| Crystal | Space group | Theory | Remark | Result |
|---|---|---|---|---|
| RbLiLa2S4 | R-3m | r2SCAN+rVV10 | - | unit cell volume (hexagonal axes) 636.5 Å³; number of formula units Z 3 |
| Rb2Co4Zn2O7 | P42/mnm, No. 136 | PBE+U | - | cell volume (30 atoms) 417.3 Å³ |
| CdHgZnTe3 | Imm2, No. 44 | r2SCAN | - | unit cell volume (Z = 2) 396.1 Å³; volume per atom 33.01 Å³ |
| TiHfCN | P3m1, No. 156 | PBEsol | - | cell volume V (Z = 1) 43.15 Å³ |
| La4Pt2Zn3Ag3 | Fmm2, No. 42 | PET-OMAD-S (machine-learned potential) | doubtful: it relaxed to a cell whose proportions differ from the given one's by over 8% | unit cell volume 1065 Å³; number of formula units Z 4 |
| Ba2Sr2PBr5 | Immm, No. 71 | MACE-MPA-0+D3(BJ) (machine-learned potential) | - | unit cell volume 699.4 Å³; number of atoms in the cell 20; volume per atom 34.97 Å³ |
| TiIr | Pnma, No. 62 | PBEsol | - | unit cell volume 118.7 Å³; number of atoms in the cell 8 |
| Fe4B6O13 | Cc, No. 9 | r2SCAN+U | - | unit-cell volume (Z = 4) 1018 Å³; volume per atom 11.06 Å³ |
| HfTaSi4 | F222, No. 22 | PET-OMAD-S (machine-learned potential) | - | unit-cell volume (Z = 4) 360.1 Å³; volume per atom 15.00 Å³ |
| In3AlO6 | R3, No. 146 | MACE-MPA-0 (machine-learned potential) | - | cell volume V (hexagonal axes) 357.0 Å³; number of formula units Z 3; volume per atom 11.90 Å³ |
| Hg4SeTe2S | Aem2 | PBE+D3 | - | unit-cell volume 1006 Å³; number of atoms in the cell 32; volume per atom 31.45 Å³ |
| Mo2P | I4/mcm, No. 140 | r2SCAN | - | volume of the unit cell (Z = 4) 167.7 Å³ |
| ScReC2 | R3m | r2SCAN | - | volume of the unit cell (hexagonal axes) 130.4 Å³; number of formula units Z 3; volume per atom 10.87 Å³ |
| CuZn2V2O8 | P-1 | r2SCAN+U | - | unit cell volume 158.0 Å³; number of formula units Z 1 |
| Y5GaN6 | P2/m | r2SCAN | - | cell volume 167.1 Å³; number of atoms in the cell 12 |
| tetragonal SrTiO3 | I4/mcm, No. 140 | PBE | - | volume of the conventional unit cell (Z = 4) 243.6 Å³ |
| defect chalcopyrite ZnAl2Te4 | - | r2SCAN+rVV10 | - | cell volume V 425.7 Å³; number of atoms in the cell 14 |
| C7H6CuN4 | Cmcm, No. 63 | r2SCAN+rVV10 | - | unit-cell volume (72 atoms) 757.4 Å³ |
| WCu3 | P63/mmc, No. 194 | r2SCAN+SOC | - | unit cell volume (Z = 2) 100.7 Å³ |
| Sc4SnSb3 | Pm-3m, No. 221 | r2SCAN+rVV10 | - | unit cell volume 201.6 Å³; number of atoms in the cell 8 |
| Sc4ZnGa3 | Pmm2, No. 25 | r2SCAN | - | cell volume 155.3 Å³; number of formula units Z 1; volume per atom 19.41 Å³ |
| PbGeSi4N8 | Pm | GFN1-xTB (tight binding) | - | unit-cell volume 177.4 Å³; number of atoms in the cell 14 |
| Ti3NH4 | R-3m, No. 166 | r2SCAN | - | unit cell volume (hexagonal axes, Z = 3) 183.8 Å³; volume per atom 7.660 Å³ |
| CaCd3O4 | Pm-3m, No. 221 | r2SCAN | - | unit cell volume 105.4 Å³; number of formula units Z 1; volume per atom 13.17 Å³ |
| Sr2CaNBi | P4/mmm, No. 123 | PBEsol | - | volume of the unit cell 130.8 Å³; number of atoms in the cell 5 |
| LaRuCdH6 | F-43m | r2SCAN | - | unit-cell volume 378.0 Å³; number of formula units Z 4 |
| Mg4Mn12CdGa12 | I-43m, No. 217 | PBE | - | unit cell volume (58 atoms) 894.9 Å³ |
| MgCd3S4 | R-3m, No. 166 | PBEsol | - | conventional cell volume (hexagonal axes, 24 atoms) 460.4 Å³ |
| Bi2Ti2O7 | P31 | r2SCANh | - | unit cell volume (Z = 6) 852.1 Å³; volume per atom 12.91 Å³ |
| TiO2 | P3221, No. 154 | GFN1-xTB (tight binding) | - | unit cell volume (9 atoms) 153.2 Å³ |
| Sc5Si2Te2 | Cmcm, No. 63 | r2SCAN | - | unit cell volume 810.7 Å³; number of formula units Z 4; volume per atom 22.52 Å³ |
| Ti3Pt3GeSi2 | P-62m, No. 189 | PBEsol | - | cell volume 134.4 Å³; number of formula units Z 1 |